First-principles data

GGA-PBEsol predicts that Fe$_{3}$Ni (C2/m) has a mean atomic volume of 10.8 A^3/atom. GGA-PBEsol predicts that dipotassium pentaselenide (K$_{2}$Se$_{5}$) (C2/m) has a mean atomic volume of 27.7 A^3/atom. r²SCAN predicts that Ba$_{3}$Nb$_{2}$SnO$_{9}$ (P$\bar{3}$m1) (ε$_{biax}$ = +2% in the (10$\bar{1}$0) plane) has a mean atomic volume of 14.3 A^3/atom. r2SCAN+rVV10 predicts that CsKCu$_{2}$I$_{4}$ (I222) has a mean atomic volume of 40.0 A^3/atom. PET-MAD-S 1.6 (machine-learned potential) predicts that K$_{4}$HfTi$_{3}$S$_{8}$ (R$\bar{3}$m) has a mean atomic volume of 20.9 A^3/atom. GGA-PBEsol predicts that Y2ZnIn (P4/mmm) (-1.2% uniaxial strain along [001]) has a mean atomic volume of 23.5 A^3/atom. GGA-PBEsol predicts that Ca$_{2}$AgSbS$_{4}$ (Imma) (Imma chemical order, 46% hetero-pairs) has a mean atomic volume of 21.6 A^3/atom. MS2 gives KTlI$_{2}$ (R$\bar{3}$m) a mean atomic volume of 44.0 A^3/atom.